Calculated properties

At the r2SCAN with HSE06 band edges level, arsenic at the phosphorus position (As<sub>P</sub>) in CaP in #189 (Wyck. 4h, x/a = 1/3, y/b = 2/3, z/c = 0.2, growth limit with the lowest defect E<sub>f</sub>) shows an energy of defect formation with the Fermi level at the gap centre of 0.21 eV.
According to r2SCAN with HSE06 band edges, chlorine at the oxygen position (Cl<sub>O</sub>) in Ca<sub>2</sub>SnO<sub>4</sub> in #74 (Wyckoff position 8h (0, 0.04, 0.25), at the chemical potential limit most favourable to the defect) has an E<sub>f</sub>(q = +1, E<sub>F</sub> = E<sub>VBM</sub>) of -1.71 eV and an E<sub>f</sub>(q = -1, E<sub>F</sub> = E<sub>VBM</sub>) of 5.25 eV.
At the r2SCAN meta-GGA level, AgBSe<sub>2</sub> in #33 shows a C44 of 30.9 GPa, a C55 of 23.3 GPa and a C66 of 19.6 GPa.
According to HSE06 hybrid DFT, La<sub>2</sub>Si<sub>2</sub>O<sub>7</sub> in #1 has a calculated bandgap energy of 6.16 eV.
According to r2SCAN+U, MgNb<sub>4</sub>VO<sub>12</sub> in #1 has a calculated bandgap energy of 1.02 eV.
According to r2SCAN+rVV10 with HSE06 band edges, Pd(001) on LaAlO3(10−10) (rhombohedral perovskite structure) has a barrier height Φ<sub>Bn</sub> of 2.55 eV.
At the HSE06 hybrid DFT level, Ni migration by the interstitial mechanism in Si2N2O in Cmc21 (orthorhombic, charge +1, unpaired electrons: 1) shows a migration energy along [0 0 1] of 0.15 eV.
At the r2SCAN meta-GGA level, Ba<sub>3</sub>Rh<sub>2</sub>Sn<sub>4</sub> in #12 shows a bare intraband plasma frequency ħω_p of 2.33 eV, an unscreened plasma energy (minimum over polarisation directions) of 1.75 eV, an energy of the lowest-lying plasmon of 11.02 eV, a solar-weighted absorptance of an optically thick sample of 53 %, a light transmittance τ<sub>v</sub> of a 10 nm layer of 35 % and a width of the energy range where the principal components of Re ε differ in sign of 0.00 eV.